Calculated properties

DFT-r2SCAN run on Pd7SnP2Te2 (I4/mmm) finished: volume of the unit cell = 445.4 Å³, number of atoms in the cell = 24
DFT-PBEsol run on IrRh2Fe3Pd2 (Fmmm) finished: unit cell volume (Z = 4) = 424.1 Å³, volume per atom = 13.25 Å³
HSEsol run on Cs16Ag8Sc7SbBr48 (Fm-3m) finished: unit cell volume = 10410 Å³, number of formula units Z = 4
DFT-PBEsol run on Eu2Zn2GeSn (P-6m2) finished: cell volume (6 atoms) = 136.1 Å³